Simulation summary

formula & symmetry & functional & remark & result \\
\hline
Ag7Mg & Fm-3m, #225 & DFT (r2SCAN) & - & elastic constant C11 113 GPa; elastic constant C12 86.9 GPa; elastic constant C44 43.9 GPa \\
IrMg4PtSi2 & P-6m2, #187 & DFT (r2SCAN) & - & elastic constant C11 265 GPa; elastic constant C12 112 GPa; elastic constant C13 40.5 GPa; elastic constant C33 160 GPa; elastic constant C44 68.9 GPa \\
MoO6Sr2Y double perovskite & - & r²SCAN+U & - & elastic constant C46 -1.5 GPa \\
Al5Cu7Ti & Imm2, #44 & DFT (r2SCAN) & - & elastic constant C11 234 GPa; elastic constant C12 79.3 GPa; elastic constant C13 93.5 GPa; elastic constant C22 289 GPa; elastic constant C23 57.8 GPa; elastic constant C33 275 GPa \\
As2FeO & Pmc2_1, #26 & r²SCAN+rVV10 & elastically unstable & elastic constant C11 148 GPa; elastic constant C12 18.9 GPa; elastic constant C13 52.1 GPa; elastic constant C22 31.6 GPa; elastic constant C23 20.5 GPa; elastic constant C33 106 GPa \\
NiO8S2Sn & C2/m, #12 & r²SCAN+U & - & elastic constant C11 86.4 GPa; elastic constant C12 44.2 GPa; elastic constant C13 29.3 GPa; elastic constant C22 168 GPa; elastic constant C23 69.1 GPa; elastic constant C33 111 GPa \\
AgLaSn2Te4 & P2/m, #10 & r²SCAN+rVV10 & - & elastic constant C46 12.4 GPa \\
Bi2CuO12Se4 & P2_1/c, #14 & DFT (r2SCAN) & - & elastic constant C46 -11.8 GPa \\
Ti2FeIrSb2 & R3m & DFT (r2SCAN) & - & elastic constant C11 213 GPa; elastic constant C12 90.5 GPa; elastic constant C13 88.5 GPa; elastic constant C33 222 GPa; elastic constant C44 66.7 GPa; elastic constant C14 -4.2 GPa \\
HfMg2Zr2 & I4/mmm, #139 & DFT (r2SCAN) & - & elastic constant C11 142 GPa; elastic constant C12 22.1 GPa; elastic constant C13 54.8 GPa; elastic constant C33 77.9 GPa; elastic constant C44 66.9 GPa; elastic constant C66 26.2 GPa \\
GaGePd4Zn2 & P4/mmm, #123 & DFT (r2SCAN) & - & elastic constant C11 221 GPa; elastic constant C12 97.8 GPa; elastic constant C13 148 GPa; elastic constant C33 175 GPa; elastic constant C44 58.1 GPa; elastic constant C66 11.1 GPa \\
C13H14Cl2CoN2 & P21/m & r²SCAN+rVV10 & - & elastic constant C44 1.3 GPa; elastic constant C55 4.3 GPa; elastic constant C66 5.0 GPa; elastic constant C15 0.0 GPa; elastic constant C25 -2.6 GPa; elastic constant C35 3.1 GPa \\
Bi2InNiO6 & Pc, #7 & r²SCAN+U & - & elastic constant C44 67.3 GPa; elastic constant C55 69.7 GPa; elastic constant C66 48.5 GPa; elastic constant C15 -2.2 GPa; elastic constant C25 -3.9 GPa; elastic constant C35 4.4 GPa \\
In2Sc3Te6 & C2/m, #12 & r²SCAN+rVV10 & - & elastic constant C11 71.9 GPa; elastic constant C12 18.7 GPa; elastic constant C13 20.9 GPa; elastic constant C22 71.9 GPa; elastic constant C23 20.9 GPa; elastic constant C33 61.2 GPa \\
YPt7Si2 & I4/mmm & DFT (r2SCAN) & - & elastic constant C11 294 GPa; elastic constant C12 196 GPa; elastic constant C13 145 GPa; elastic constant C33 320 GPa; elastic constant C44 55.0 GPa; elastic constant C66 129 GPa \\
Al2Au7Mg & I4/mmm, #139 & DFT (r2SCAN) & - & elastic constant C11 161 GPa; elastic constant C12 86.9 GPa; elastic constant C13 107 GPa; elastic constant C33 171 GPa; elastic constant C44 37.7 GPa; elastic constant C66 12.7 GPa \\
Ir4La3Si4 & Immm, #71 & DFT (r2SCAN) & - & elastic constant C44 55.3 GPa; elastic constant C55 59.4 GPa; elastic constant C66 80.6 GPa \\
MoV6W5 & Immm, #71 & DFT (r2SCAN) & - & elastic constant C44 43.9 GPa; elastic constant C55 100 GPa; elastic constant C66 43.5 GPa \\
K2ZnCr2O8·2H2O & C2/c & DFT (r2SCAN) & - & elastic constant C44 16.9 GPa; elastic constant C55 19.0 GPa; elastic constant C66 22.2 GPa; elastic constant C15 -3.0 GPa; elastic constant C25 -8.7 GPa; elastic constant C35 -4.6 GPa \\
Zr4N5 & C2/m & DFT (r2SCAN) & - & elastic constant C46 -7.8 GPa \\
C7H12O10SZn & Cc, #9 & r²SCAN+rVV10 & - & elastic constant C44 12.6 GPa; elastic constant C55 4.7 GPa; elastic constant C66 6.8 GPa; elastic constant C15 4.2 GPa; elastic constant C25 2.4 GPa; elastic constant C35 1.7 GPa \\
C12H10BiI3N2 & P-1, #2 & r²SCAN+rVV10 & - & elastic constant C24 2.2 GPa; elastic constant C25 -0.3 GPa; elastic constant C26 25.9 GPa; elastic constant C34 -0.6 GPa; elastic constant C35 0.8 GPa; elastic constant C36 -1.4 GPa \\
P2SbSe6Tl & P2_1, #4 & r²SCAN+rVV10 & - & elastic constant C11 37.7 GPa; elastic constant C12 15.7 GPa; elastic constant C13 15.2 GPa; elastic constant C22 24.1 GPa; elastic constant C23 19.1 GPa; elastic constant C33 33.2 GPa \\
HfRhRuZn & Pmmm, #47 & DFT (r2SCAN) & - & elastic constant C11 287 GPa; elastic constant C12 157 GPa; elastic constant C13 175 GPa; elastic constant C22 297 GPa; elastic constant C23 137 GPa; elastic constant C33 288 GPa \\